Calculated properties

Q: What does r²SCAN give for SrMg2Pd (Cmcm) (remark: metallic, and in good metals electrons carry most of the heat)?
A: The electronic thermal conductivity by Wiedemann Franz at 300 K is 44 W/(m K), the bulk over shear modulus is 2.15, the longitudinal sound speed is 3.93 km/s, the transverse sound speed is 2.11 km/s, the mean sound speed is 2.35 km/s, the Debye temperature is 238 K and the minimum lattice thermal conductivity is 0.52 W/(m K).